CsAgTe3 (C2/c, monoclinic) was studied in r2SCAN, where its total spin moment equals 0.00 μB/formula unit.

Within r2SCAN, K3NaCu2F9 (P-3m1, trigonal) is found to have a net magnetic moment of 0.00 μB/formula unit.

Within r2SCAN, Nd3Si6N11 (P4bm, tetragonal) (remark: 4f moments left out) is found to have a net magnetic moment of 0.00 μB/formula unit.

Within r2SCAN, OsP4 (C2221, orthorhombic) is found to have a total magnetization of 0.00 μB per formula unit.

CrGe4 (P-3m1, trigonal) was studied in r2SCAN, where its magnetic moment equals 0.00 μB/formula unit.

Within r2SCAN, Ca5Ti2As6 (Pbam, orthorhombic) is found to have a net magnetic moment of 0.00 μB/formula unit.

gamma-CuBr (F-43m) was studied in r2SCAN, where its magnetic moment equals 0.00 μB per formula unit.

Cr2MnGe (Ama2, orthorhombic) was studied in r2SCAN, where its magnetic moment equals 2.8 μB per formula unit.

SnTaS2 (R-3m) was studied in vdW-DF-cx, where its magnetic moment per formula unit equals 0.00 μB.

Within r2SCAN, Ni3Mn2Mo3N8 (Cm) is found to have a total spin moment of 0.00 μB/formula unit.

Mo2MnB2 (P4/mbm, tetragonal) was studied in PBE, where its net magnetic moment equals 0.00 μB/formula unit.

Ra3Mn2S6 (I4/mmm, tetragonal) was studied in r2SCAN+rVV10, where its net moment equals 0.00 μB/formula unit.

Within r2SCAN, VCoNi2 (Amm2, orthorhombic) is found to have a net magnetic moment of 0.00 μB/formula unit.

K2ThF6 (P-62m, hexagonal) was studied in r2SCAN+rVV10, where its magnetic moment per formula unit equals 0.00 μB.

Cs2ZrO(P2O7) (Pnma) was studied in r2SCAN, where its total spin moment per formula unit equals 0.00 μB.

Al2GeS4 (I4, tetragonal) was studied in r2SCAN+rVV10, where its total magnetic moment per formula unit equals 0.00 μ_B.

Fe4RuCoAl6 (Cmmm, orthorhombic) was studied in r2SCAN+rVV10 (remark: another spin order may be lower), where its net moment per formula unit equals 3.99 μB.

Li3CuNb4O12 (P1, triclinic) was studied in r2SCAN, where its net moment equals 0.00 μB/formula unit.

Co2Ni2N (Pmma, orthorhombic) was studied in r2SCAN (remark: the magnetic order is undecided), where its total spin moment equals 0.00 μB per formula unit.

Within r2SCAN+rVV10, Cs2AgFeCl6 double perovskite (remark: not the ground state) is found to have a total magnetic moment of 5.0 μB/formula unit.

Within revPBE, Co3Fe (Pm-3m, cubic) is found to have a magnetic moment of 7.57 μB per formula unit.

Mg4Cd2SeS5 (P3m1) was studied in r2SCAN, where its magnetic moment equals 0.00 μB/formula unit.

Within PBEsol+SOC, FeCd2Ag (P4/mmm) (remark: another spin order may be lower) is found to have a total magnetic moment per formula unit of 2.40 μ_B.

Within r2SCAN, Mn2O(CN2) (P-6m2, hexagonal) is found to have a net magnetic moment of 0.00 μB per formula unit.